formula & space group & functional & result \\
\hline
GaAl$_3$ & Cmmm & PET-OMat-S (machine-learned potential) & conventional cell volume 134.9 Å³; number of formula units Z 2 \\
Ti3MoIr2 & P4/mmm & DFT-r2SCAN & unit cell volume 90.48 Å³; number of formula units Z 1 \\
TiGeSi & C2/c & SevenNet-0 (machine-learned potential) & unit cell volume 181.9 Å³; number of formula units Z 4 \\
CsK2LiBr4 & Cmcm & r2SCAN+rVV10 & unit cell volume 1120 Å³; number of atoms in the cell 32 \\